Computed values

Calculations on VMo3B4 (Pm) with DFT (r2SCAN) yield a unit cell volume (8 atoms) of 80.12 Å³.
Calculations on NaLi3Zn2I8 (P21/m) with r²SCAN+rVV10 yield a unit cell volume of 906.4 Å³ and a number of formula units Z of 2.
With DFT (LDA), we obtain for Al5P2As3 (#160) a unit cell volume (hexagonal axes) of 649.2 Å³ and a number of formula units Z of 3.
Calculations on GaAlN2 (R3m) with r²SCAN+D3(BJ) yield a unit cell volume (hexagonal axes, 12 atoms) of 132.0 Å³.
With rev-vdW-DF2, we obtain for ReMoSe4 (#35) a unit cell volume (12 atoms) of 247.9 Å³ and a volume per atom of 20.66 Å³.
Calculations on NaTi2Cl6 (C2/m) with r²SCAN+U yield a unit cell volume of 431.3 Å³ and a number of formula units Z of 2.
Calculations on ordered Sn0.2Ge0.1Si0.7 (#160) with DFT (LDA) yield a unit cell volume (hexagonal axes) of 672.8 Å³, a number of atoms in the cell of 30 and a volume per atom of 22.43 Å³.
Calculations on Re9Os9B2 (#25) with DFT (r2SCAN) yield a unit cell volume (20 atoms) of 270.8 Å³.
Calculations on Ag3AuInSn (P3m1) with N12 yield a unit cell volume (6 atoms) of 115.4 Å³.
Calculations on La2PtGa3 (#44) with PET-OMAD-S (machine-learned potential) yield a unit cell volume (Z = 2) of 272.7 Å³.
With DFT (r2SCAN), we obtain for CaYO(BO3) (#62) a unit cell volume of 359.0 Å³ and a number of atoms in the cell of 28.
Calculations on Cd3Ga3SbSi2O14 (#150) with DFT-PBEsol yield a unit cell volume (Z = 1) of 276.2 Å³ and a volume per atom of 12.01 Å³.